Calculated properties

At the r2SCAN+rVV10 with HSE06 band edges level, Al(110) on top of InP(110) (remark: this method failed a lab check: a barrier's change between two metals on one substrate) shows an electron barrier of 0.30 eV and a hole barrier of 1.08 eV. As measured, Al on InP has a Schottky barrier for electrons of 0.48 eV (n-type; same value quoted for several metals, Schottky diodes) and a Schottky barrier for holes of 0.89 eV ((100) face, 300 K, p-type, chemically etched surface, ideality factor 1.30, I-V).
At the r2SCAN+rVV10 with HSE06 band edges level, IrO₂(110) on top of Cu₂CdSiS₄(110) (remark: this method failed a lab check: a barrier's change between two metals on one substrate) shows an electron barrier of 1.41 eV and a hole barrier of 0.947 eV.
According to r2SCAN+rVV10 with HSE06 band edges, R-3c LaCuO3(11-20) on C2/c PrNbO4(010) (remark: this method failed a lab check: a barrier's change between two metals on one substrate; 4f levels left out) has an electron barrier of 3.57 eV and a hole barrier of 1.66 eV.
At the r2SCAN+rVV10 with HSE06 band edges level, Pb(111) on a TiO₂(101) (rutile type) substrate shows an electron barrier of 0.400 eV.
According to r2SCAN+rVV10 with HSE06 band edges, Ti₅Si₄(001) on top of BaHI(001) (remark: this method failed a lab check: a barrier's change between two metals on one substrate) has an electron barrier of 1.31 eV and a hole barrier of 2.18 eV.
According to r2SCAN with HSE06 band edges, RuB2 on GaN(000-1) (remark: this method failed its lab check) has an electron barrier of 0.29 eV and a hole barrier of 2.86 eV.
According to r2SCAN+rVV10 with HSE06 band edges, BaAg₅(112̄1) on top of Pb₃O₄(100) (remark: this method failed a lab check: a barrier's change between two metals on one substrate) has an electron barrier of -0.05 eV and a hole barrier of 1.79 eV.
At the r2SCAN with HSE06 band edges level, Si(100) with a MgEr overlayer (remark: this method failed its lab check; 4f levels left out) shows an electron barrier of 0.05 eV and a hole barrier of 1.07 eV.
According to r2SCAN with HSE06 band edges, Si(111) with an Ir₂Si overlayer, with interfacial In (remark: this method failed its lab check) has an electron barrier of 0.80 eV and a hole barrier of 0.31 eV.
At the r2SCAN+rVV10 with HSE06 band edges level, Sb(0001) on a GeO₂(0001) (quartz type) substrate shows an electron barrier of 0.299 eV.
At the r2SCAN with HSE06 band edges level, SiGe(100) with a RhPb overlayer (remark: this method failed its lab check) shows an electron barrier of 0.80 eV and a hole barrier of 0.24 eV.
At the r2SCAN+rVV10 with HSE06 band edges level, TaO₂(100) on top of hexagonal CuAlO₂(112̄0) (remark: this method failed a lab check: a barrier's change between two metals on one substrate) shows an electron barrier of 1.25 eV and a hole barrier of 2.25 eV.